At the DFT (r2SCAN) level, MoB (I41/amd) shows a thermal pressure at 300 K (a) of 5.5 MPa/K, a thermal pressure at 300 K (b) of 5.5 MPa/K and a thermal pressure at 300 K (c) of 4.8 MPa/K.

According to DFT (r2SCAN), Gd3GaO6 (Cmc21) has a thermal pressure at 300 K (a) of 3.5 MPa/K, a thermal pressure at 300 K (b) of 3.4 MPa/K and a thermal pressure at 300 K (c) of 3.5 MPa/K.

At the DFT (r2SCAN) level, RuB2 (Pmmn) shows a thermal pressure at 300 K (a) of 4.7 MPa/K, a thermal pressure at 300 K (b) of 4.1 MPa/K and a thermal pressure at 300 K (c) of 3.7 MPa/K.

At the DFT (r2SCAN) level, Hf5Si3 (P63/mcm) shows a thermal pressure at 300 K (a) of 2.5 MPa/K, a thermal pressure at 300 K (b) of 2.5 MPa/K and a thermal pressure at 300 K (c) of 4.2 MPa/K.